Computed values

Compound; Space group; Theory; Result
LiPu2Cl8; C2/m; r²SCAN+rVV10; "electric field gradient (EFG) Vzz at lithium nuclei 0.05 ×10²¹ V/m²; η of the EFG at Li 0.99; Li quadrupolar coupling constant CQ (absolute value) 0.047 MHz; Li NQR frequency ν_NQR (highest line) 0.027 MHz"
V4PtGa; Cmc21; r²SCAN; "electric field gradient (EFG) Vzz at gallium nuclei -4.00 ×10²¹ V/m²; η of the EFG at Ga 0.30; Ga quadrupolar coupling constant CQ (absolute value) 16.6 MHz; Ga NQR frequency ν_NQR (highest line) 8.40 MHz"
SrFe2(PO4)2·2H2O; C2/m; r²SCAN+U; "electric field gradient (EFG) Vzz at strontium nuclei -4.40 ×10²¹ V/m²; η of the EFG at Sr 0.56; Sr quadrupolar coupling constant CQ (absolute value) 32.5 MHz; Sr NQR frequency ν_NQR (highest line) 5.28 MHz; electric field gradient (EFG) Vzz at iron nuclei 16.3 ×10²¹ V/m²; η of the EFG at Fe 0.31"
KBBr4; Pmn21; r²SCAN+rVV10; "electric field gradient (EFG) Vzz at potassium nuclei -0.96 ×10²¹ V/m²; η of the EFG at K 0.88; K quadrupolar coupling constant CQ (absolute value) 1.40 MHz; K NQR frequency ν_NQR (highest line) 0.784 MHz; electric field gradient (EFG) Vzz at boron nuclei 0.051 ×10²¹ V/m²; η of the EFG at B 0.42"
Y2ZrNi9; R-3m; r²SCAN; "electric field gradient (EFG) Vzz at yttrium nuclei -1.14 ×10²¹ V/m²; η of the EFG at Y 0.00; electric field gradient (EFG) Vzz at zirconium nuclei 8.20 ×10²¹ V/m²; η of the EFG at Zr 0.00; Zr quadrupolar coupling constant CQ (absolute value) 34.9 MHz; Zr NQR frequency ν_NQR (highest line) 10.5 MHz"
NpO2F2; R-3m; r²SCAN+rVV10; "electric field gradient (EFG) Vzz at oxygen nuclei 0.61 ×10²¹ V/m²; η of the EFG at O 0.12; O quadrupolar coupling constant CQ (absolute value) 0.378 MHz; O NQR frequency ν_NQR (highest line) 0.113 MHz; electric field gradient (EFG) Vzz at fluorine nuclei -6.19 ×10²¹ V/m²; η of the EFG at F 0.02"
Cs4OF2; Pbam; r²SCAN+rVV10; "electric field gradient (EFG) Vzz at oxygen nuclei 1.16 ×10²¹ V/m²; η of the EFG at O 0.34; O quadrupolar coupling constant CQ (absolute value) 0.718 MHz; O NQR frequency ν_NQR (highest line) 0.211 MHz; electric field gradient (EFG) Vzz at fluorine nuclei 0.79 ×10²¹ V/m²; η of the EFG at F 0.21"
C17H19NO3; P21; r²SCAN+rVV10; "electric field gradient (EFG) Vzz at nitrogen nuclei -3.41 ×10²¹ V/m²; η of the EFG at N 0.85; N quadrupolar coupling constant CQ (absolute value) 1.68 MHz; N NQR frequency ν_NQR (highest line) 1.62 MHz"
CaCo2O2(PO4)2; Fddd; r²SCAN+U; "electric field gradient (EFG) Vzz at calcium nuclei -3.83 ×10²¹ V/m²; η of the EFG at Ca 0.67; Ca quadrupolar coupling constant CQ (absolute value) 3.78 MHz; Ca NQR frequency ν_NQR (highest line) 0.771 MHz; electric field gradient (EFG) Vzz at cobalt nuclei -12.9 ×10²¹ V/m²; η of the EFG at Co 0.85"
UOIBr; Pc; r²SCAN+rVV10; "electric field gradient (EFG) Vzz at oxygen nuclei -2.34 ×10²¹ V/m²; η of the EFG at O 0.85; O quadrupolar coupling constant CQ (absolute value) 1.45 MHz; O NQR frequency ν_NQR (highest line) 0.394 MHz; electric field gradient (EFG) Vzz at iodine nuclei 14.4 ×10²¹ V/m²; η of the EFG at I 0.25"
LuNiAl2; Cmcm; r²SCAN; "electric field gradient (EFG) Vzz at lutetium nuclei -17.6 ×10²¹ V/m²; η of the EFG at Lu 0.78; Lu quadrupolar coupling constant CQ (absolute value) 1486 MHz; Lu NQR frequency ν_NQR (highest line) 298 MHz; electric field gradient (EFG) Vzz at nickel nuclei 2.80 ×10²¹ V/m²; η of the EFG at Ni 0.18"
kappa-phase Zr9Mo4Co; -; r²SCAN; "electric field gradient (EFG) Vzz at cobalt nuclei 6.77 ×10²¹ V/m²; η of the EFG at Co 0.00; Co quadrupolar coupling constant CQ (absolute value) 68.7 MHz; Co NQR frequency ν_NQR (highest line) 14.7 MHz"
methylammonium hexafluorosilicate; Pnnm; r²SCAN+rVV10; "electric field gradient (EFG) Vzz at carbon nuclei 4.17 ×10²¹ V/m²; η of the EFG at C 0.06"
Ba2ZnIn; P4/mmm; r²SCAN; "electric field gradient (EFG) Vzz at barium nuclei -4.80 ×10²¹ V/m²; η of the EFG at Ba 0.54; Ba quadrupolar coupling constant CQ (absolute value) 27.4 MHz; Ba NQR frequency ν_NQR (highest line) 14.4 MHz; electric field gradient (EFG) Vzz at zinc nuclei -1.18 ×10²¹ V/m²; η of the EFG at Zn 0.00"
LaAu6Zn6; Immm; r²SCAN; "electric field gradient (EFG) Vzz at lanthanum nuclei -3.05 ×10²¹ V/m²; La quadrupolar coupling constant CQ (absolute value) 15.2 MHz; La NQR frequency ν_NQR (highest line) 3.25 MHz"
Mg2Ir5GeB2; P4/mbm; r²SCAN; "electric field gradient (EFG) Vzz at magnesium nuclei 0.83 ×10²¹ V/m²; η of the EFG at Mg 0.15; Mg quadrupolar coupling constant CQ (absolute value) 4.00 MHz; Mg NQR frequency ν_NQR (highest line) 1.19 MHz; electric field gradient (EFG) Vzz at germanium nuclei 9.31 ×10²¹ V/m²; η of the EFG at Ge 0.00"
FeCo6Ni; Amm2; r²SCAN; "electric field gradient (EFG) Vzz at iron nuclei 0.59 ×10²¹ V/m²; η of the EFG at Fe 0.96; electric field gradient (EFG) Vzz at nickel nuclei 1.02 ×10²¹ V/m²; η of the EFG at Ni 0.44; Ni quadrupolar coupling constant CQ (absolute value) 4.00 MHz; Ni NQR frequency ν_NQR (highest line) 2.06 MHz"
Mg3Ag2Bi; P4/mmm; r²SCAN; "electric field gradient (EFG) Vzz at bismuth nuclei -22.2 ×10²¹ V/m²; η of the EFG at Bi 0.00; Bi quadrupolar coupling constant CQ (absolute value) 227 MHz; Bi NQR frequency ν_NQR (highest line) 37.8 MHz"
Y5GaTe4; I4/m; r²SCAN+rVV10; "electric field gradient (EFG) Vzz at gallium nuclei 3.13 ×10²¹ V/m²; η of the EFG at Ga 0.00; Ga quadrupolar coupling constant CQ (absolute value) 12.9 MHz; Ga NQR frequency ν_NQR (highest line) 6.46 MHz; electric field gradient (EFG) Vzz at tellurium nuclei 4.26 ×10²¹ V/m²; η of the EFG at Te 0.16"
ZrV(PO4)2; C2/m; r²SCAN+U; "electric field gradient (EFG) Vzz at zirconium nuclei -9.57 ×10²¹ V/m²; η of the EFG at Zr 0.44; Zr quadrupolar coupling constant CQ (absolute value) 40.7 MHz; Zr NQR frequency ν_NQR (highest line) 11.8 MHz; electric field gradient (EFG) Vzz at vanadium nuclei -6.40 ×10²¹ V/m²; η of the EFG at V 0.07"
CsBeBr3; C2/m; r²SCAN+rVV10; "electric field gradient (EFG) Vzz at cesium nuclei 1.79 ×10²¹ V/m²; η of the EFG at Cs 0.44; Cs quadrupolar coupling constant CQ (absolute value) 0.148 MHz; Cs NQR frequency ν_NQR (highest line) 0.031 MHz; electric field gradient (EFG) Vzz at beryllium nuclei -0.21 ×10²¹ V/m²; η of the EFG at Be 0.88"
Ge2IBr3; C2/m; r²SCAN+rVV10; "electric field gradient (EFG) Vzz at iodine nuclei -17.7 ×10²¹ V/m²; η of the EFG at I 0.08; I quadrupolar coupling constant CQ (absolute value) 294 MHz; I NQR frequency ν_NQR (highest line) 88.0 MHz"
La5Ge2Sb2; Cmce; r²SCAN+rVV10; "electric field gradient (EFG) Vzz at germanium nuclei 7.37 ×10²¹ V/m²; η of the EFG at Ge 0.17; Ge quadrupolar coupling constant CQ (absolute value) 34.9 MHz; Ge NQR frequency ν_NQR (highest line) 5.81 MHz; electric field gradient (EFG) Vzz at antimony nuclei 5.24 ×10²¹ V/m²; η of the EFG at Sb 0.95"
URhAl; P-62m; r²SCAN; "electric field gradient (EFG) Vzz at aluminum nuclei -1.36 ×10²¹ V/m²; η of the EFG at Al 0.72; Al quadrupolar coupling constant CQ (absolute value) 4.81 MHz; Al NQR frequency ν_NQR (highest line) 1.33 MHz"
Co8RhSe8; Fm-3m; r²SCAN; "electric field gradient (EFG) Vzz at cobalt nuclei 3.17 ×10²¹ V/m²; η of the EFG at Co 0.41; Co quadrupolar coupling constant CQ (absolute value) 32.2 MHz; Co NQR frequency ν_NQR (highest line) 6.78 MHz; electric field gradient (EFG) Vzz at rhodium nuclei -0.65 ×10²¹ V/m²; η of the EFG at Rh 0.34"
VNi5Pt6; Cmmm; r²SCAN; "electric field gradient (EFG) Vzz at vanadium nuclei 1.40 ×10²¹ V/m²; η of the EFG at V 0.52; V quadrupolar coupling constant CQ (absolute value) 1.76 MHz; V NQR frequency ν_NQR (highest line) 0.366 MHz"
Nb2MoSe6; C2/m; r²SCAN+rVV10; "electric field gradient (EFG) Vzz at niobium nuclei -7.25 ×10²¹ V/m²; η of the EFG at Nb 0.02; Nb quadrupolar coupling constant CQ (absolute value) 56.1 MHz; Nb NQR frequency ν_NQR (highest line) 9.35 MHz; electric field gradient (EFG) Vzz at molybdenum nuclei -10.3 ×10²¹ V/m²; η of the EFG at Mo 0.48"
Ba3SrB24; P4/mmm; r²SCAN; electric field gradient (EFG) Vzz at strontium nuclei -0.03 ×10²¹ V/m²
Na2YCuF8; P-1; r²SCAN; "electric field gradient (EFG) Vzz at copper nuclei -23.6 ×10²¹ V/m²; η of the EFG at Cu 0.03; Cu quadrupolar coupling constant CQ (absolute value) 125 MHz; Cu NQR frequency ν_NQR (highest line) 62.7 MHz"
Rb3SnCl6; P21/c; r²SCAN+rVV10; "electric field gradient (EFG) Vzz at tin nuclei 1.36 ×10²¹ V/m²; η of the EFG at Sn 0.66"
K2ZrSe2S; C2/c; r²SCAN+rVV10; "electric field gradient (EFG) Vzz at potassium nuclei 1.29 ×10²¹ V/m²; η of the EFG at K 0.25; K quadrupolar coupling constant CQ (absolute value) 1.88 MHz; K NQR frequency ν_NQR (highest line) 0.950 MHz; electric field gradient (EFG) Vzz at zirconium nuclei 1.93 ×10²¹ V/m²; η of the EFG at Zr 0.76"
Bi14MoO24; I4/m; r²SCAN; "electric field gradient (EFG) Vzz at molybdenum nuclei 57.4 ×10²¹ V/m²; η of the EFG at Mo 0.00; Mo quadrupolar coupling constant CQ (absolute value) 30.5 MHz; Mo NQR frequency ν_NQR (highest line) 9.16 MHz"